DFT results

InAl5PAs5 (Pmm2) by GFN1-xTB (tight binding) -> cell volume 266.8 Å³, number of atoms in the cell 12
V6WPd (I4/mmm) by DFT-PBEsol -> cell volume (Z = 2) 214.2 Å³
hexagonal InPtY (P-62m, No. 189) by DFT-r2SCAN -> cell volume 195.1 Å³, number of formula units Z 3
hexagonal GdHI2 (P6_3/mmc, No. 194) by r²SCAN+rVV10 -> cell volume (8 atoms) 217.4 Å³
ScAlN2 (R3m) by DFT (LDA) -> cell volume (hexagonal axes) 144.0 Å³, number of atoms in the cell 12
GeSi3C3Sn (Pm) by PET-OMat-S (machine-learned potential) -> cell volume (16 atoms) 227.6 Å³, volume per atom 14.23 Å³
tetragonal CuScLa2 (P4mm, No. 99) by N12 -> cell volume 106.5 Å³, number of atoms in the cell 4
rhombohedral Cr3Na3SiSe8 (R-3m, No. 166) by DFT-r2SCAN -> cell volume (hexagonal axes, Z = 3) 977.9 Å³, volume per atom 21.73 Å³
orthorhombic MnPd5 (Cmmm, No. 65) by DFT-r2SCAN -> cell volume 178.6 Å³, number of formula units Z 2, volume per atom 14.88 Å³
Fe3Pd3Co2 (Pmmm) by DFT-PBEsol -> cell volume (8 atoms) 99.88 Å³, volume per atom 12.48 Å³
rhombohedral AgAl (R-3m, No. 166) by MACE-MPA-0 (machine-learned potential) -> cell volume (hexagonal axes) 101.1 Å³, number of atoms in the cell 6
orthorhombic NiLaO3 (Imma, No. 74) by PET-MAD-S 1.6 (machine-learned potential) -> cell volume 221.7 Å³, number of atoms in the cell 20